Simulation summary

r2SCAN predicts that ordered Rb0.5Na0.5N2 in I41/amd has a reflectance (λ = 450 nm) of 1 %, a reflectance (λ = 550 nm) of 54 %, a reflectance (λ = 633 nm) of 62 % and a reflectance (λ = 650 nm) of 66 %.
GFN1-xTB (tight binding) gives Al5 As1 P3 Sb1 in R3m a volume per atom of 22.1 A^3/atom.
r2SCAN+SOC gives Ag6 Cl1 F7 in R3 a r2SCAN+SOC band gap of 0.07 eV.
PBEsol gives Ge8 Pb1 Sn3 in P3m1 (-2.25% biaxial strain parallel to (11-20)) a calculated bandgap energy of 0.00 eV.